Computed values

We ran DFT-r2SCAN on Cs₂CuFeCl₆ (I4/mmm) and found that its maximum on-site magnetic moment is 3.86 μB, its volume magnetization μ_0M is 0.00 T and its energy by which FM order is favored over the best competing order is -74.6 meV per magnetic atom.
We ran DFT-r2SCAN on Gd₃Pt₂AuBi₃ (P3m1) and found that its maximum on-site magnetic moment is 7.06 μB, its volume magnetization μ_0M is 0.34 T and its absolute DOS spin polarization at E_F is 4 %.